crystal & symmetry & method & remark & magnetic moment per formula unit [μB] \\
\hline
La$_2$MgCo$_4$ intermetallic & Cmmm, #65 & r2SCAN & the magnetic order is undecided & 6.46 \\
NiY2SiO6 & R-3 & PBEsol+U & another spin order may be lower & 2.0 \\